compound  symmetry  functional  Re εr at 633 nm wavelength  imaginary dielectric function ε2(633 nm)
SrAgZnGa2  I-4m2  r2SCAN meta-GGA  -4.4  17
GdRu2Ge2  No. 139  r2SCAN meta-GGA  4.8  17
Ba2Au4Ga3Ge  No. 115  r2SCAN meta-GGA  -9.1  23
Sc2Cu3Ga4  No. 64  r2SCAN meta-GGA  -8.0  16
CuNiF2  R-3m  r²SCAN+U+rVV10  -1.1  3.5
Nb3Rh4Cu  Pmma  r2SCAN meta-GGA  -0.33  33
CuAuAl4  No. 123  r2SCAN meta-GGA  -1.1  4.9
PdAg4Au4  No. 139  r2SCAN meta-GGA  -10  9.2
La3Ag2In2  C2/m  r2SCAN meta-GGA  -5.0  15
Sc4CON2  I4/mmm  r2SCAN meta-GGA  8.4  6.2
La2ScPd3Al4  No. 115  r2SCAN meta-GGA  -7.0  13
ScMg2Ga  No. 123  r2SCAN meta-GGA  3.1  17